Calculated properties

At the rev-vdW-DF2 level, Rb4Cl in R-3m shows a total magnetic moment per formula unit of 0.00 μB.

At the r2SCAN level, ThCr2Si2-type SrPd2Sb2 shows a total magnetic moment per formula unit of 0.00 μB.

At the r2SCAN+U level, MnTcI3Br3 in P3 shows a total magnetic moment per formula unit of 0.00 μB.

At the r2SCAN+D4 level, CuGa(CN)4 in P-43m shows a total magnetic moment per formula unit of 0.00 μB.

According to LDA, Cs2MnSe2 in Ibam (remark: other calculations of this phase find no net moment) has a total magnetic moment per formula unit of 5.0 μB.

According to r2SCAN, LiCoBO3 in Cc has a total magnetic moment per formula unit of 0.00 μB.

According to PBE+U, Gd2PtIn8 in P4/mmm (remark: another spin order may be lower) has a total magnetic moment per formula unit of 14.51 μB.

According to r2SCAN, Mo3B2 in P4/mbm has a total magnetic moment per formula unit of 0.00 μB.

At the r2SCAN+rVV10 level, CaBe2Sb2 in P-3m1 shows a total magnetic moment per formula unit of 0.00 μB.

According to HLE17, HfTaV2S8 in P2/m (remark: another spin order may be lower) has a total magnetic moment per formula unit of 3.0 μB.

At the r2SCAN level, NdHO in Pnma (remark: 4f moments left out) shows a total magnetic moment per formula unit of 0.00 μB.

According to PBEsol, YMnO3 in P63cm has a total magnetic moment per formula unit of 1.33 μB.

According to r2SCAN+rVV10, RbPuSn2Br8 in P-1 has a total magnetic moment per formula unit of 5.00 μB.

At the HSE06 level, LiNbO3 in P-3 shows a total magnetic moment per formula unit of 0.00 μB.

According to r2SCAN, PbSi7N10 in Pc has a total magnetic moment per formula unit of 0.00 μB.

At the PBEsol level, Ca2GdIr in Cmcm (remark: another spin order may be lower) shows a total magnetic moment per formula unit of 7.19 μB.

According to mBJ, Fr2MoAgI6 in Fm-3m (remark: another spin order may be lower) has a total magnetic moment per formula unit of 3.0 μB.

According to r2SCAN, Tl2CuF4 in I4/mmm has a total magnetic moment per formula unit of 0.00 μB.

At the r2SCAN+U level, Ba2LaMoO6 in P2_1/c shows a total magnetic moment per formula unit of 1.0 μB.

At the r2SCAN level, AlBO3 in C2/c shows a total magnetic moment per formula unit of 0.00 μB.

At the PBE level, PbI2 in P2_1/c shows a total magnetic moment per formula unit of 0.00 μB.

At the r2SCAN level, Mn6Ru2Au in I4/mmm shows a total magnetic moment per formula unit of 0.00 μB.

At the r2SCAN level, La6BiO12 in R-3 shows a total magnetic moment per formula unit of 1.00 μB.

According to PBEsol, Ir2GaGe in P2_1/m has a total magnetic moment per formula unit of 0.00 μB.

According to r2SCAN+rVV10, MoReSe4 in P-6m2 (remark: another spin order may be lower) has a total magnetic moment per formula unit of 0.99 μB.

According to r2SCAN, Sc6Os7Al16 in Fm-3m has a total magnetic moment per formula unit of 0.00 μB.

At the LDA+U level, SrMnO3 in P6_3/mmc (remark: not the ground state) shows a total magnetic moment per formula unit of 3.0 μB.

According to r2SCAN, BaCrS2 in P4/nmm (remark: the magnetic order is undecided) has a total magnetic moment per formula unit of 0.00 μB.

According to HISS, MnAu2 in I4/mmm has a total magnetic moment per formula unit of 4.50 μB.

At the r2SCAN level, RbAg3Ge2 in Pmmn shows a total magnetic moment per formula unit of 0.00 μB.

According to r2SCAN+rVV10, Ac3Mg2Zn9 in Immm has a total magnetic moment per formula unit of 0.00 μB.

At the PBEsol level, Li2Ba3Zr(PO4)4 in P-3 shows a total magnetic moment per formula unit of 0.00 μB.